Calculations on a (0001) film of Mg2Sc3Pd4 (about 9 Å thick (on the ordered crystal's own axes), with Hf for the outermost Sc) with rev-vdW-DF2 yield a DOS within ~0.2 eV of E_F of 0.831 states/eV per atom.
Calculations on rhombohedral NbZrCN (R3m) with DFT (LDA) yield a DOS within ~0.2 eV of E_F of 0.327 states/eV per atom and an average Fermi velocity of 6.777 10⁵ m/s.
Calculations on trigonal Ga₃AlN₃As (P3m1) with r2SCAN-L yield a DOS within ~0.2 eV of E_F of 0.122 states/eV per atom.
With rVV10, we obtain for trigonal Ti₃SSe₅ (P3m1) a DOS within ~0.2 eV of E_F of 0.324 states/eV per atom, an arithmetic mean of the Voigt and Reuss shear moduli of 23.09 GPa, an E_VRH of 57.79 GPa, an elastic stiffness constant C11 of 108.5 GPa, an elastic stiffness constant C12 of 26.91 GPa and an elastic stiffness constant C13 of 17.37 GPa.
With DFT-PBEsol, we obtain for orthorhombic NbWV₂Si₄ (Pmm2) a DOS within ~0.2 eV of E_F of 0.557 states/eV per atom.
Calculations on Ta3NbC5 (Cm) with vdW-DF-cx yield a DOS within ~0.2 eV of E_F of 0.382 states/eV per atom.
Calculations on Ti2IrAl5 (C2/m) with TM yield a DOS within ~0.2 eV of E_F of 0.516 states/eV per atom.
With DFT-PBEsol, we obtain for tetragonal Zr₂AuNiCu₂In₂ (P-4m2) a DOS within ~0.2 eV of E_F of 0.234 states/eV per atom, an arithmetic mean of the Voigt and Reuss shear moduli of 50.63 GPa, an E_VRH of 135.8 GPa, an elastic stiffness constant C11 of 226.4 GPa, an elastic stiffness constant C12 of 72.45 GPa and an elastic stiffness constant C13 of 127.7 GPa.